crystal & symmetry & method & remark & result \\
\hline
AgBr$_{3}$ClRb$_{2}$ & Amm2, no. 38 & MACE-MPA-0 (machine-learned potential) & - & unit cell volume 561.0 Å³; number of atoms in the cell 14; volume per atom 40.07 Å³ \\
O$_{2}$Te & Pnma, no. 62 & r²SCAN+rVV10 & - & unit cell volume (12 atoms) 169.8 Å³ \\
trigonal Mg3 S1 Se1 Te1 & P3m1 & CHGNet 0.3.0 (machine-learned potential) & - & volume of the conventional unit cell 166.9 Å³; number of atoms in the cell 6 \\
La12Fe6Zn & Immm & r2SCAN meta-GGA & - & conventional cell volume (Z = 2) 1074 Å³; volume per atom 28.26 Å³ \\
Hf$_{3}$Sn$_{2}$Ta$_{3}$ & R32, no. 155 & mBEEF & - & volume of the conventional unit cell (hexagonal axes, Z = 3) 465.6 Å³; volume per atom 19.40 Å³ \\
CaNaO$_{6}$TaTi & P-1, no. 2 & r2SCAN meta-GGA & - & unit cell volume (Z = 2) 228.4 Å³ \\
AlPdSr$_{2}$ & R3m, no. 160 & rev-vdW-DF2 & - & conventional cell volume (hexagonal axes) 400.6 Å³; number of atoms in the cell 12 \\
Al$_{2}$AsP & P-4m2, no. 115 & DFT (PBEsol) & - & unit cell volume 86.49 Å³; number of formula units Z 1; volume per atom 21.62 Å³ \\
BaO$_{11}$Ta$_{2}$V$_{2}$ & R-3m, no. 166 & r2SCAN meta-GGA & - & cell volume V (hexagonal axes, Z = 3) 755.0 Å³; volume per atom 15.73 Å³ \\
VNb & P4/nmm & MACE-MPA-0 (machine-learned potential) & - & cell volume V 63.02 Å³; number of atoms in the cell 4; volume per atom 15.75 Å³ \\
PtRh$_{5}$ & P-62m, no. 189 & PET-OMat-S (machine-learned potential) & - & volume of the unit cell 86.23 Å³; number of atoms in the cell 6 \\
CuIn$_{2}$NaSe$_{4}$ & I-42m, no. 121 & r2SCAN meta-GGA & - & cell volume V (Z = 2) 435.9 Å³ \\
BBe$_{2}$F$_{2}$KO$_{3}$ & R-3c, no. 167 & DFT (PBEsol) & - & volume of the conventional unit cell (hexagonal axes, Z = 6) 639.7 Å³ \\
Ge$_{2}$Ru$_{6}$Si & P-6, no. 174 & PET-OMAD-S (machine-learned potential) & - & conventional cell volume (Z = 1) 123.8 Å³ \\
BeS$_{2}$Zn & P3m1, no. 156 & WC & - & volume of the unit cell (4 atoms) 66.86 Å³; volume per atom 16.71 Å³ \\
Ag$_{4}$CO$_{6}$Si & Pm, no. 6 & vdW-DF2 & - & unit cell volume 167.0 Å³; number of formula units Z 1 \\
CuIr$_{2}$O$_{5}$ & Cmmm, no. 65 & r2SCAN meta-GGA & - & unit cell volume (Z = 4) 369.0 Å³ \\
P$_{4}$Sc$_{3}$Zr & Cmmm, no. 65 & r2SCAN meta-GGA & - & volume of the unit cell (Z = 2) 298.6 Å³ \\
S$_{3}$Sc$_{2}$ & Immm, no. 71 & r2SCAN meta-GGA & - & cell volume 215.7 Å³; number of formula units Z 2; volume per atom 21.57 Å³ \\
Ga$_{2}$Po$_{4}$Zn & I-42m, no. 121 & PET-MAD-S 1.6 (machine-learned potential) & - & conventional cell volume 461.0 Å³; number of atoms in the cell 14 \\
Au4Li4Ge & I4/mmm & HSE12s & - & unit cell volume 296.3 Å³; number of formula units Z 2; volume per atom 16.46 Å³ \\
Nb$_{2}$S$_{5}$ & Fdd2, no. 43 & r2SCAN meta-GGA & doubtful: this method may have relaxed the cell to another structure than the given one & unit-cell volume (Z = 8) 1862 Å³; volume per atom 33.26 Å³ \\
Pb$_{2}$STe & Pmmm, no. 47 & DFT (PBEsol) & - & unit cell volume (12 atoms) 355.0 Å³ \\
Pd2PtIn3 & P-3m1 & HSE12s & - & unit cell volume 104.8 Å³; number of atoms in the cell 6; volume per atom 17.46 Å³ \\
K$_{2}$Nb$_{2}$O$_{5}$ & P4/mmm, no. 123 & r2SCAN meta-GGA & - & unit-cell volume 129.7 Å³; number of formula units Z 1; volume per atom 14.41 Å³ \\
FeGaO$_{3}$ & C2/m, no. 12 & r²SCAN+U & - & unit cell volume 218.2 Å³; number of formula units Z 4 \\
Ga$_{3}$Sr$_{2}$Zn & Cm, no. 8 & PET-OMat-S (machine-learned potential) & - & volume of the conventional unit cell (12 atoms) 289.9 Å³; volume per atom 24.16 Å³ \\
ScYO3 & P3m1 & DFT-LDA & - & cell volume V (5 atoms) 58.77 Å³ \\
BGaP$_{2}$ & P3m1, no. 156 & PET-OMat-S (machine-learned potential) & - & cell volume V (Z = 1) 64.05 Å³ \\
ZrRhSi & Pnma & DFT (PBEsol) & - & unit cell volume 188.5 Å³; number of formula units Z 4 \\
In2GaAlAs4 & Cm & DFT (PBEsol) & - & unit-cell volume (16 atoms) 404.7 Å³; volume per atom 25.29 Å³ \\
As$_{3}$SbSe$_{2}$Te$_{4}$ & Cm, no. 8 & rev-vdW-DF2 & doubtful: the cell's symmetry or starting geometry may have kept it from a lower structure & unit cell volume 545.5 Å³; number of atoms in the cell 20 \\